DFT results

Compound & Space group & Theory & Remark & Result \\
\hline
tetragonal CaCoSn & P4/nmm & r²SCAN & other calculations of this phase find no net moment & total spin moment per formula unit 1.66 μB \\
tetragonal EuMnAlIn$_2$ & P4/mmm & PBEsol+SOC & another spin order may be lower & total spin moment per formula unit 6.91 μB \\
HfZr2TiSi6Se2 & Pmma & r²SCAN & - & total magnetic moment per formula unit 0.00 μB \\
VMoO5 & P4/n & PBE+D3 & D3 may have made this false; in its own antiferromagnetic order & magnetic moment per formula unit 0.00 μB \\
orthorhombic Co$_9$Cu & Amm2 & PBE & another spin order may be lower & net magnetic moment 14.56 μB/formula unit \\
WReS4 & P-6m2 & PBE & another spin order may be lower & total spin moment 0.51 μB/formula unit \\
tetragonal Rb$_2$ZnGeTe$_4$ & I-42m & r²SCAN & - & net magnetic moment per formula unit 0.00 μB \\
LaCoP3 & C2/m & PBEsol & another spin order may be lower & total spin moment per formula unit 0.57 μB \\
orthorhombic LaNi$_{12}$B$_6$ & Cmc2$_1$ & PBEsol & - & magnetic moment 0.00 μB/formula unit \\
Mn3Co3Ni4 & P3m1 & PBEsol & another spin order may be lower & net moment 5.46 μB per formula unit \\
Mg(OH)Cl & P63mc & PBE & - & magnetic moment 0.00 μB per formula unit \\
CrMnAlSb & P21 & optB88-vdW & another spin order may be lower & net magnetic moment 3.21 μB/formula unit \\
tetragonal ZnCN$_2$ & P4$_2$/mmc & PBEsol & - & total spin moment 0.00 μB/formula unit \\
cubic NbMnFeGa & P-43m & r²SCAN & another spin order may be lower & total magnetic moment 5.09 μB per formula unit \\
cubic Ti$_6$ZnSb & Pm-3 & r2SCAN+rVV10 & the magnetic order is undecided & magnetic moment per formula unit 1.16 μB \\
orthorhombic CsCu$_2$VSe$_4$ & Pma2 & r²SCAN & - & total spin moment per formula unit 0.00 μB \\
tetragonal Sc$_2$AlGe$_2$ & P4/mbm & r²SCAN & - & net moment 0.00 μB/formula unit \\
orthorhombic VIr$_5$ & Cmmm & r²SCAN & - & total spin moment per formula unit 0.00 μB \\
monoclinic LuCrO$_4$ & C2/c & r²SCAN & another spin order may be lower & total magnetic moment 1.00 μB per formula unit \\
Mg2SnSiP4 & I-4 & r²SCAN & - & total magnetic moment 0.00 μB/formula unit \\
rhombohedral Ir$_2$Cu$_3$ & R-3m & r²SCAN & - & magnetic moment 0.00 μB/formula unit \\
TiCrSi & P4/nmm & r²SCAN & - & total spin moment per formula unit 0.00 μB \\
rhombohedral CoLa$_2$MnO$_6$ & - & AM05 & - & net moment 6.00 μB per formula unit \\
tetragonal CsBa$_2$Cr$_2$F$_{11}$ & I4/mmm & r2SCAN+U & - & total magnetic moment per formula unit 0.00 μB \\
CuBe2AlO4 & P-3m1 & r2SCAN+U & - & total magnetic moment 0.00 μB/formula unit \\
monoclinic Ge$_3$CoP$_3$ & P2$_1$ & PBE & - & total spin moment per formula unit 0.00 μB \\
tetragonal Sc$_4$HfTiIn$_6$ & I4/mmm & LDA (VWN) & - & total spin moment 0.03 μB per formula unit \\
orthorhombic Ag$_2$Pd$_2$O$_7$ & Pmmm & r²SCAN & - & total spin moment per formula unit 0.70 μB \\
monoclinic Na$_2$BeB$_2$O$_5$ & C2/c & r²SCAN & - & total magnetic moment 0.00 μB/formula unit \\
Cs2KMoBrCl5 & I4mm & PBEsol & another spin order may be lower & net magnetic moment per formula unit 3.0 μB \\
trigonal TlNbO$_2$F$_2$ & P31m & r2SCAN+rVV10 & - & net magnetic moment 0.00 μB/formula unit \\
hexagonal Na$_2$AgBi & P6$_3$/mmc & r²SCAN & - & net magnetic moment 0.00 μB per formula unit \\